{"formula": "rocksalt RbBr", "xc": "PBE+D4", "unit cell volume (Z = 4) [Å³]": 335.2}
{"formula": "wurtz-stannite AgCd2GaS4", "xc": "r2SCAN meta-GGA", "unit cell volume [Å³]": 375.8, "number of atoms in the cell": 16}
{"formula": "InGa2P3", "sg": "#119", "xc": "PET-OMAD-S (machine-learned potential)", "unit cell volume [Å³]": 261.6, "number of atoms in the cell": 12}
{"formula": "InPbSe2", "sg": "P4/mmm", "xc": "revPBE+D3(BJ)", "unit cell volume [Å³]": 106.5, "number of formula units Z": 1, "volume per atom [Å³]": 26.61}
{"formula": "MoSbAsTe2", "sg": "#156", "xc": "HSE06+D3", "unit cell volume [Å³]": 120.8, "number of formula units Z": 1}
{"formula": "Ti4C3N", "sg": "R-3m", "xc": "SevenNet-l3i5 (machine-learned potential)", "unit cell volume (hexagonal axes, 24 atoms) [Å³]": 241.0}
{"formula": "CS2", "sg": "#194", "xc": "rev-vdW-DF2", "unit cell volume [Å³]": 81.78, "number of atoms in the cell": 6, "volume per atom [Å³]": 13.63}
{"formula": "Hf2TiOs", "sg": "#123", "xc": "SevenNet-l3i5 (machine-learned potential)", "unit cell volume (4 atoms) [Å³]": 73.77}
{"formula": "YFI2", "sg": "P63/mmc", "xc": "PET-MAD-S 1.6+D3(BJ) (machine-learned potential)", "unit cell volume [Å³]": 223.8, "number of atoms in the cell": 8}
{"formula": "Cs2Se3", "sg": "#36", "xc": "DFT (PBEsol)", "unit cell volume (20 atoms) [Å³]": 719.6, "volume per atom [Å³]": 35.98}
{"formula": "V2Se5", "sg": "#65", "xc": "PET-OMat-S (machine-learned potential)", "unit cell volume [Å³]": 363.9, "number of atoms in the cell": 14}
{"formula": "La3NiAl4", "sg": "#59", "xc": "r2SCAN meta-GGA", "unit cell volume [Å³]": 391.2, "number of atoms in the cell": 16}
{"formula": "Ga2AlNSb2", "sg": "P3m1", "xc": "r2SCAN meta-GGA", "unit cell volume (6 atoms) [Å³]": 138.3, "volume per atom [Å³]": 23.05}
{"formula": "In", "sg": "Fm-3m", "xc": "PET-OMAD-S (machine-learned potential)", "unit cell volume [Å³]": 102.4, "number of atoms in the cell": 4, "volume per atom [Å³]": 25.59}
{"formula": "TiWP2", "sg": "P-3m1", "xc": "DFT (PBEsol)", "unit cell volume [Å³]": 57.43, "number of formula units Z": 1}
{"formula": "Co3BO6", "sg": "#62", "xc": "r2SCAN meta-GGA", "unit cell volume [Å³]": 340.0, "number of formula units Z": 4}
{"formula": "rocksalt MgTe", "xc": "r2SCAN meta-GGA", "unit cell volume (Z = 4) [Å³]": 210.0, "volume per atom [Å³]": 26.25}
{"formula": "FeNb2O6", "sg": "#12", "xc": "HSE06 hybrid DFT", "unit cell volume [Å³]": 223.8, "number of atoms in the cell": 18, "volume per atom [Å³]": 12.43}
{"formula": "Al4NPAs2", "sg": "#82", "xc": "GFN1-xTB (tight binding)", "unit cell volume [Å³]": 298.0, "number of atoms in the cell": 16, "volume per atom [Å³]": 18.62}
{"formula": "NbRh2Al3", "sg": "#123", "xc": "PET-OMat-S (machine-learned potential)", "unit cell volume [Å³]": 87.87, "number of formula units Z": 1}
{"formula": "PbMnBr4", "sg": "P2/m", "xc": "r²SCAN+D3(BJ)", "unit cell volume [Å³]": 185.9, "number of formula units Z": 1}
{"formula": "Cu2NiSnS4", "sg": "#82", "xc": "r²SCAN+rVV10", "unit cell volume [Å³]": 300.6, "number of atoms in the cell": 16}
{"formula": "ZrF", "sg": "#166", "xc": "r²SCAN+rVV10", "unit cell volume (hexagonal axes) [Å³]": 196.1, "number of formula units Z": 6}
{"formula": "Rb2ThBr5Cl", "sg": "#107", "xc": "r²SCAN+rVV10", "unit cell volume [Å³]": 646.4, "number of atoms in the cell": 18}
{"formula": "InBiGe2P4", "sg": "I-4", "xc": "DFT (PBE)", "unit cell volume [Å³]": 390.3, "number of atoms in the cell": 16, "volume per atom [Å³]": 24.39}
{"formula": "LiAlHf2O6", "sg": "Pmm2", "xc": "SevenNet-l3i5 (machine-learned potential)", "unit cell volume [Å³]": 129.0, "number of formula units Z": 1}
{"formula": "defect chalcopyrite HgIn2Se4", "xc": "DFT (PBEsol)", "unit cell volume (Z = 2) [Å³]": 395.6}
{"formula": "Ga2ScAlO6", "sg": "P1", "xc": "r²SCAN+rVV10", "unit cell volume (20 atoms) [Å³]": 213.8}
{"formula": "TiRhAl6", "sg": "#123", "xc": "DFT (PBEsol)", "unit cell volume [Å³]": 118.9, "number of formula units Z": 1, "volume per atom [Å³]": 14.86}
{"formula": "La4BiSe2S", "sg": "#69", "xc": "r2SCAN meta-GGA", "unit cell volume (Z = 8) [Å³]": 1914, "volume per atom [Å³]": 29.90}
{"formula": "Ag2Se", "sg": "#19", "xc": "HSEsol", "unit cell volume (Z = 4) [Å³]": 232.6, "volume per atom [Å³]": 19.38}
{"formula": "CoPt3", "sg": "#123", "xc": "EAM (force field)", "unit cell volume [Å³]": 55.86, "number of formula units Z": 1}